Simulation summary

YHf₂Zn₆ (P6/mmm); r²SCAN; Im ε_inter at ħω = 0.5 eV 61; Im ε_inter at ħω = 0.75 eV 27; Im ε_inter at ħω = 1 eV 17; Im ε_inter at ħω = 1.25 eV 23; Im ε_inter at ħω = 1.5 eV 26; Im ε_inter at ħω = 2 eV 14
Heusler Co₂MnGa; r²SCAN; net magnetic moment μ 1.1 Bohr magnetons per atom [lab value: saturation moment per atom 1.01 μB (cubic Heusler)]
Li₄WO₅ (P1̄), substitutional vanadium impurity at the Li site, site 2i at 0.07 0.19 0.7; r2SCAN with HSE06 band edges (remark: further charges may be stable); unpaired electron number in the q = +4 state 0.00; unpaired electron number in the q = +3 state 1; unpaired electron number in the q = +2 state 2; unpaired electron number in the q = +1 state 3; unpaired electron number in the q = -1 state 3; unpaired electron number in the q = -2 state 2
In₂GeTe₄ (I4̄2m); r2SCAN+rVV10; average Bader charge of In 0.81 e; average Bader charge of Ge 0.42 e; average Bader charge of Te -0.51 e
Cu₂Mg(PO₄)₂ (C2); r²SCAN; net magnetic moment μ 0.0 Bohr magnetons per atom
tetragonal CsAgCl₂; r2SCAN+rVV10 shifted to the HSE06 gap; direct optical absorption onset E_onset at 1 μm⁻¹ 4.44 eV; calculated absorption threshold measured from the band-gap energy 0.65 eV; direct optical absorption onset E_onset at 10 μm⁻¹ 5.70 eV; direct optical absorption coefficient α at λ = 589 nm 0.00 per μm; ideal solar cell efficiency η (thickness L = 0.5 μm, direct absorption) 0.0 %
CsSc₃(SeO₃)₂F₆ (P3̄m1); r²SCAN; m*_DOS (electrons) 4.0 m_0; conduction band effective density of states Nc at 300 K 2e+20 per cm³; energy separation to the next conduction band 0.17 eV; hole effective mass mh* 7.6 m_0; mh* (DOS) 17 m_0; 300 K effective density of valence-band states NV 1.7e+21 per cm³
BaSrInWO6 (C2/c); r2SCAN+U; V/N 14 Å3/atom